According to r2SCAN+rVV10, Li(110) on top of PtGe2(110) has a work of separation of 2.03 J/m², a shortest distance across of 2.60 Å and a contact potential of -1.14 eV.
According to HSE06 hybrid DFT, K4FeO4 in P-1, triclinic has a sizes of the largest moments within atomic spheres (Fe) of 3.03 μB and a sizes of the largest moments within atomic spheres (O) of 0.13 μB.
According to r2SCAN+U, a (001)-oriented surface of iron(III) selenate in P21/c, monoclinic (O-terminated, with O and 2 O beneath, from the bulk band edges) has a surface electron affinity of 6.30 eV.
According to r2SCAN meta-GGA, Ba2RhSn6 in P-3m1, trigonal has an electrons per atom (filled shells, Ba 5p) of 5.9, a band centre from the Fermi level (filled shells, Ba 5p) of -14.03 eV, an electrons per atom (filled shells, Rh 4d) of 8.5, a band centre from the Fermi level (filled shells, Rh 4d) of -2.37 eV, an electrons per atom (filled shells, Sn 5s) of 1.6 and a band centre from the Fermi level (filled shells, Sn 5s) of -7.10 eV.
At the r2SCAN+U level, CsKUCl6 in P-31c, trigonal shows a distance to the next valence band of its spin of 0.00 eV and a distance to the valence top of the other spin of 1.57 eV.
According to r2SCAN meta-GGA, Li2Mg2Si3Te3Se6 in P1, triclinic has a volume of 27.2 Å³ per atom.
At the HSE06 + SOC level, holes in Ba2LaZn2TaO8 in P4/mmm shows a highest power factor over relaxation time (300 K) of 7.2 ×10¹⁰ W/(m K² s), a highest power factor over relaxation time (600 K) of 18 ×10¹⁰ W/(m K² s) and a highest power factor over relaxation time (900 K) of 28 ×10¹⁰ W/(m K² s).
According to r2SCAN+rVV10, amorphous B0.66Si0.16H0.09N0.09 (ρ = 2.393 g/cm³) (remark: a learned potential made the glass) has a Young's modulus of 230.714 GPa, a mean coordination of 5.128, a mean bond length of 1.830 Å, a formation energy of 0.056 eV/atom and a pressure of 0.298 GPa.
According to r2SCAN meta-GGA, Na3Tl3PdO8 in R-3m, rhombohedral has a formation energy of -1.10 eV per atom.
According to HSE06 hybrid DFT, a nearest-neighbor Si_{Zr}–Sr_{Zr} pair in m-zirconia (remark: a level of Si_Zr–Sr_Zr may be missing) has a metastable transition level above valence band (-1/-2) of 1.31 eV and a metastable transition level below conduction band (-1/-2) of 3.89 eV.
According to r2SCAN meta-GGA, cubic hafnium(IV) nitride in I-43d, cubic has a Frohlich binding (hole) of 67 meV and a Frohlich binding (electron) of 48 meV.
At the diffusion Monte Carlo on cohesion (with LDA's fixed nodes) level, Na2TeI6 in Fddd, orthorhombic shows a cohesive energy by diffusion Monte Carlo of 2.10 eV per atom.
According to r2SCAN meta-GGA, Ag2CdO4 in I41/amd, tetragonal has an electron effective mass of 1.40 electron masses.
According to r2SCAN+rVV10, ZrGe2F8 in C2/m, monoclinic (remark: elastically unstable) has an elastic constant (C11) of 46.1 GPa, an elastic constant (C12) of 2.3 GPa, an elastic constant (C13) of 15.1 GPa, an elastic constant (C22) of 120 GPa, an elastic constant (C23) of 12.8 GPa and an elastic constant (C33) of 32.2 GPa.
According to r2SCAN meta-GGA, Y3Ga5HfO14 in P321, trigonal has a bulk over shear modulus of 4.07, a longitudinal sound speed of 5.70 km/s, a transverse sound speed of 2.45 km/s, a mean sound speed of 2.77 km/s, a Debye temperature of 357 K and a minimum lattice thermal conductivity of 1.1 W/(m K).
According to r2SCAN+rVV10, RbHgPdBr5 in C2/c, monoclinic has a mean Bader basin volume (Rb) of 28.8 Å³, a mean Bader basin volume (Hg) of 26.4 Å³, a mean Bader basin volume (Pd) of 19.0 Å³ and a mean Bader basin volume (Br) of 36.7 Å³.